Within r2SCAN, Ti<sub>5</sub>Mo<sub>3</sub> in No. 25 is found to have a perceptual lightness L* of 80, a colour parameter a* of 0.00, a CIE 1976 b* coordinate of 3 and a C* (CIELAB color) of 3.

PdGaSn in No. 62 was studied in r2SCAN, where its perceptual lightness L* equals 83, its colour parameter a* equals 1, its CIE 1976 b* coordinate equals 0.00 and its C* (CIELAB color) equals 1.